Computed values

r²SCAN+U run on cubic Cs2MgMnCl6 (Fm-3m, No. 225) finished: volume of the conventional unit cell = 1063 Å³, number of atoms in the cell = 40
r²SCAN run on trigonal RbLiGeF6 (P312, No. 149) finished: volume of the conventional unit cell = 138.7 Å³, number of formula units Z = 1
MACE-MPA-0 (machine-learned potential) run on hexagonal ZrCrAlC (P-6m2, No. 187) finished: volume of the conventional unit cell = 110.8 Å³, number of formula units Z = 2
PET-OMat-S (machine-learned potential) run on Al5N4As (Imm2) finished: volume of the conventional unit cell = 247.2 Å³, number of formula units Z = 2, volume per atom = 12.36 Å³